CeRh$_2$B$_2$C (space group I4/mmm, no. 139) | DFT (r2SCAN) | magnetic moment 0.00 μB/formula unit
RuFe5Pt2 (space group Cmmm) | revPBE (remark: another spin order may be lower) | magnetic moment 14.38 μB/formula unit
MnFe$_3$PtNi$_3$ (space group Cm, no. 8) | hybrid DFT (HSE06) (remark: not the ground state) | magnetic moment 16.06 μB/formula unit
LaMnCoGe (space group R3m, no. 160) | PW91 (remark: another spin order may be lower) | magnetic moment 2.55 μB/formula unit
RbTlCr2V6O16 (space group P1) | r²SCAN+U (remark: the magnetic order is undecided) | magnetic moment 12.00 μB/formula unit
α-FeO(OH) | r²SCAN+U | magnetic moment 0.00 μB/formula unit
VPt$_2$Ga (space group P6$_3$/mmc, no. 194) | WC | magnetic moment 0.38 μB/formula unit
ScTeCl (space group Pmmn, no. 59) | DFT (r2SCAN) | magnetic moment 0.00 μB/formula unit
K3NaCl4 (space group Pm-3m) | DFT (r2SCAN) | magnetic moment 0.00 μB/formula unit
InGaSe$_3$ (space group P6$_1$, no. 169) | DFT (r2SCAN) | magnetic moment 0.00 μB/formula unit
CsUHfTe5 (space group Pmma) | DFT (r2SCAN) (remark: another spin order may be lower) | magnetic moment 2.03 μB/formula unit
Rb2ZnSiTe4 (space group C2) | DFT (r2SCAN) | magnetic moment 0.00 μB/formula unit
triclinic Cl1 O4 Ta1 Th1 (space group #2) | DFT (r2SCAN) | magnetic moment 0.00 μB/formula unit
Mn$_5$Os (space group Cmmm, no. 65) | DFT (PBEsol) (remark: doubtful; another spin order may be lower) | magnetic moment 0.80 μB/formula unit
MnV$_2$O$_6$ (space group C2/m, no. 12) | DFT (PBE) | magnetic moment 0.00 μB/formula unit
Sr$_2$CeTi$_2$O$_7$ (space group I4/mmm, no. 139) | r²SCAN+rVV10 (remark: the magnetic order is undecided) | magnetic moment 0.35 μB/formula unit
BiTe$_2$Se (space group Cmcm, no. 63) | r²SCAN+rVV10 | magnetic moment 0.00 μB/formula unit
Y$_3$UO$_7$ (space group Cmcm, no. 63) | r²SCAN+U | magnetic moment 1.00 μB/formula unit
CoCu$_4$Sn (space group F-43m, no. 216) | MS1 (remark: not the ground state; doubtful: the cell isn't fully relaxed) | magnetic moment 1.77 μB/formula unit
NbSe$_3$ (space group P2$_1$/m, no. 11) | optB88-vdW | magnetic moment 0.00 μB/formula unit
K4UNb3O12 (space group Im-3m) | r²SCAN+U | magnetic moment 0.00 μB/formula unit
Nb2Ni3P4 (space group P2/m) | r²SCAN+rVV10 | magnetic moment 0.00 μB/formula unit
YIrO$_3$ (space group Pnma, no. 62) | hybrid DFT (HSE06) | magnetic moment 0.00 μB/formula unit
LiCa$_7$Mg$_{16}$F$_{48}$ (space group C2, no. 5) | DFT (r2SCAN) (remark: the magnetic order is undecided) | magnetic moment 1.00 μB/formula unit